| crystal | symmetry | case | method | lowest zone-centre optic mode frequency (negative when imaginary) [cm^-1] |
|---|---|---|---|---|
| orthorhombic MnAlSn | Pnma | biaxially strained by -0.8% in the (001) plane | r2SCAN | 101.4 |
| cubic MgCu4Al | F-43m | - | PET-OMat-S (machine-learned potential) | 71.62 |